Simulation summary

formula & space group & theory & result \\
\hline
Ag₅Ba & F4̄3m & PBEsol+U & cell volume (Z = 4) 501.2 Å³ \\
HfIrMnRh & F4̄3m & PET-OMat-S (machine-learned potential) & volume of the conventional unit cell 253.8 Å³; number of formula units Z 4 \\
GeSe₃Sn & C2/m & rev-vdW-DF2 & unit cell volume (20 atoms) 558.6 Å³; volume per atom 27.93 Å³ \\
GaIn₃P₄ & P3m1 & PBEsol & unit-cell volume 384.0 Å³; number of formula units Z 2 \\
CaH₄Y₂ & R3̄m & r2SCAN & unit-cell volume (hexagonal axes, 21 atoms) 329.1 Å³ \\
CInSc₂ & R3m & r2SCAN+rVV10 & volume of the conventional unit cell (hexagonal axes, Z = 3) 219.8 Å³; volume per atom 18.32 Å³ \\
NTaZr & P4/nmm & PBEsol & volume of the conventional unit cell 85.02 Å³; number of atoms in the cell 6; volume per atom 14.17 Å³ \\
GeMg₄O₁₂SiTi₂ & R3 & SevenNet-l3i5+D3(BJ) (machine-learned potential) & cell volume V (hexagonal axes) 590.2 Å³; number of formula units Z 3 \\
Ni2CuAl & Pmma & r2SCAN & unit cell volume 89.76 Å³; number of atoms in the cell 8 \\
Au₃C₆Cs₂N₆Na & P6₃/mmc & r2SCAN & conventional cell volume 774.7 Å³; number of atoms in the cell 36 \\
melilite-type Be₂Nd₂O₇Si & - & r2SCAN & unit cell volume (Z = 2) 271.9 Å³ \\
KNaSe & F4̄3m & r2SCAN & unit cell volume (12 atoms) 388.2 Å³ \\
LiGaSi & P63/mmc & HSE06 & cell volume 112.5 Å³; number of formula units Z 2 \\
Al₃BTa₂Zr₃ & P6₃/mcm & r2SCAN & cell volume V 314.8 Å³; number of formula units Z 2 \\
Al₃Cu₂Ni₂ & R3m & PBEsol & unit cell volume (hexagonal axes, 21 atoms) 265.0 Å³; volume per atom 12.62 Å³ \\
Cr₇Si & Pm3̄ & HSE06 & cell volume V 89.18 Å³; number of formula units Z 1; volume per atom 11.15 Å³ \\